CaIrPtGe2 (No. 129); HSE06; theoretical band gap 0.00 eV
LiPtRhO4 (No. 11); r2SCAN; theoretical band gap 0.98 eV
Rh2O2F3 (No. 15); HSE06; theoretical band gap 0.00 eV
Cd3SSe2 (No. 156); PBE0@PBE; theoretical band gap 2.18 eV
C6HN2OS4 (No. 43); HSE06; theoretical band gap 0.00 eV
Sr6As2PS (No. 14); HSE06; theoretical band gap 0.00 eV
La2Ni2Ga (No. 71); r2SCAN; theoretical band gap 0.00 eV
NiPtGe (No. 216), using the PdPtGe cell parameters; vdW-DF-cx; theoretical band gap 0.00 eV
α-manganese molybdate; r²SCANh; theoretical band gap 3.10 eV
RbAg2I3 (No. 63); GW (G0W0 from HSE06); theoretical band gap 4.01 eV
Rb2NaAgTiSe4 (C222), at 8 GPa; HSE06; theoretical band gap 1.87 eV
Sr2CeTaO6 (No. 14); HSE06; theoretical band gap 2.77 eV
HoSF (No. 129); HSE06 (remark: 4f levels left out); theoretical band gap 2.21 eV
ordered Mg0.5Cd0.5S0.5Se0.5 (No. 156); r²SCAN+D4; theoretical band gap 1.76 eV
2H-tantalum disulfide; r²SCAN-L; theoretical band gap 0.00 eV
TiTa (No. 11); r2SCAN; theoretical band gap 0.00 eV
K3AcSb2O6 (P-3m1); HSE06; theoretical band gap 4.08 eV
Ca4GaBi (No. 15); HSE06; theoretical band gap 0.00 eV
ordered Si0.5Ge0.5SSe (No. 4); HSE12; theoretical band gap 3.58 eV
SnCdTe2 (No. 156), +1.5% equibiaxial strain in (0001); HSE06; theoretical band gap 0.41 eV
Ta3TiC3Si(010) surface (No. 8), thickness t = 7.6 Å; HSE03; theoretical band gap 0.00 eV
CuNi6S8 (No. 148); HSE06; theoretical band gap 0.00 eV
RbCuZnS2 (No. 67); HSE06; theoretical band gap 3.32 eV
Sc5Cu2Ga5 (C2/m); r2SCAN; theoretical band gap 0.00 eV